| compound | space group | functional | remark | result |
|---|---|---|---|---|
| orthorhombic Sn4SSeTe2 | Pmm2, orthorhombic | DFT-LDA | - | conventional cell volume 219.5 Å³; number of formula units Z 1; volume per atom 27.44 Å³ |
| Cu | - | DFT-LDA | - | unit cell volume 43.59 Å³; number of atoms in the cell 4 |
| orthorhombic Au2SbO3 | Pnn2, orthorhombic | r2SCAN+rVV10 | - | cell volume V (Z = 4) 365.5 Å³; volume per atom 15.23 Å³ |
| Y6SbTe3S2 | C2/m | r2SCAN+rVV10 | - | unit-cell volume 631.0 Å³; number of atoms in the cell 24 |
| KBaPb2Hf2TiTaS12 | P1 | r2SCAN meta-GGA | - | unit cell volume (Z = 1) 456.6 Å³ |
| tetragonal CaPdF4 | I4/mcm, tetragonal | r2SCAN meta-GGA | - | conventional cell volume (24 atoms) 321.8 Å³ |
| hexagonal SrMg3 | P6_3/mmc, hexagonal | GGA-PBEsol | - | unit cell volume (8 atoms) 233.1 Å³ |
| imiterite (Ag2HgS2) | P21/c | r2SCAN meta-GGA | - | cell volume 207.6 Å³; number of atoms in the cell 10; volume per atom 20.76 Å³ |
| orthorhombic LiZn2ScO4 | Ama2, orthorhombic | rigid-ion Morse (force field) | doubtful: it relaxed to a cell whose proportions differ from the given one's by over 8% | volume of the unit cell (Z = 4) 389.5 Å³ |
| tetragonal In2PAs | P-4m2, tetragonal | DFT-LDA | - | unit cell volume 104.9 Å³; number of formula units Z 1 |
| triclinic C16H16BClFeO3 | P-1, triclinic | r2SCAN+rVV10 | - | unit cell volume (Z = 2) 769.9 Å³ |
| wurtzite BeSe | P63mc | GGA-PBEsol | - | cell volume (4 atoms) 67.30 Å³ |